Simulation summary

r²SCAN+D3(BJ) gives C8H4N2S2 (P21/c) (at 4 GPa) a hole mass (harmonic mean over directions) of 1.764 m_e.
r²SCAN gives SrTa2O6 (C2/m) (+1.5% biaxial strain in the (100) plane, other dimensions held) (remark: doubtful) a hole mass (harmonic mean over directions) of 1.334 m_e.